Calculated properties

[r2SCAN+U] orthorhombic LuFeO3 (Pnma): magnetic moment = 0.00 μB/atom [measured: saturation moment per atom 0.0108 μB (orthoferrite, in a saturating field, weak ferromagnetic moment of canted antiferromagnet)]
[r2SCAN+rVV10 with HSE06 band edges] Hf5Ge3(10-10) [P63/mcm] on a Bi2GeO5(110) [Cmc21] substrate (remark: this method failed a lab check: a barrier's change between two metals on one substrate): hole barrier = 2.90 eV
[r2SCAN+rVV10] SrCl2(110) [Fm-3m]/SiGe(110) [F-43m] junction: work of separation = 0.348 J/m², shortest distance across = 2.26 Å, interface dipole = -1.67 eV
[r²SCAN] Fe1 Ge3 Zr1 (Pbcm, No. 57): calculated band gap = 0.00 eV
[PET-MAD-S 1.6 (machine-learned potential)] Cd2 Mg2 Se1 Te5 Zn2 (C2, No. 5): transverse speed of sound in a polycrystal = 1.851 km/s, elastic Debye temperature = 196.2 K
[r2SCAN+rVV10] BaCu (R-3m): mean Bader basin volume (Ba) = 45.6 Å³, mean Bader basin volume (Cu) = 24.0 Å³
[r2SCAN+rVV10] Br12 C1 Sc7 (4-3-11) (R3, No. 146), terminated by Br (out of ScBr), with Br, ScBr (out of Sc2Br), Br, Sc (out of ScBr), Sc (out of Sc2Br), Br, Br, ScBr, C, Br, Sc (out of ScBr) and Br beneath, from the bulk band edges: surface electron affinity = 3.65 eV
[r²SCAN] okayamalite (Ca2SiB2O7): strongest infrared line = 1214 cm-1, strongest infrared line's intensity = 2073 km/mol, total infrared intensity = 10397 km/mol, highest polar longitudinal frequency = 1343 cm-1